{"formula": "Cu7Zn4Ge", "sg": "P-1, No. 2", "xc": "r²SCAN", "⟨V_Bader⟩(Cu) [Å3]": 12.2, "⟨V_Bader⟩(Zn) [Å3]": 12.1, "⟨V_Bader⟩(Ge) [Å3]": 15.1}
{"formula": "VNi2Ru", "sg": "I-4m2, No. 119", "xc": "r²SCAN", "R at λ = 450 nm [%]": 69, "R at λ = 550 nm [%]": 67, "R at λ = 633 nm [%]": 64, "R at λ = 650 nm [%]": 64}
{"formula": "LiBeAs", "sg": "P4/nmm", "case": "electrons", "xc": "HSE06+SOC", "(PF/τ)_max (300 K, abs(S) ≥ 100 μV/K) [×10¹⁰ W/(m K² s)]": 4.4}
{"formula": "Na3GdBr3Cl3", "sg": "R3", "xc": "r2SCAN+rVV10", "energy above the convex hull [meV/atom]": 31, "cohesive energy [eV atom⁻¹]": 3.73, "crystallographic density D_x [g/cm^3]": 3.42}